DFT results

LDA run on Mg₂Ir₅AlB₂ (P4/mbm, #127), V_Ir× center (14-fold site), periodic cell with 40 atoms finished: DOS within ~0.4 eV of E_F = 0.288 states/eV per atom
r2SCAN run on Co₂NiSi₃P₆ (C2, #5), at a pressure of 4 GPa finished: DOS within ~0.4 eV of E_F = 0.442 states/eV per atom
HSE06 run on Ti₃GaC (C2/m, #12), Ta_Ti center (next to 1 C), site fraction 1/18 finished: DOS within ~0.4 eV of E_F = 0.461 states/eV per atom
PBEsol run on MgRh₂Al (P4/mmm, #123), Mg_Al× center, periodic cell with 32 atoms finished: DOS within ~0.4 eV of E_F = 0.366 states/eV per atom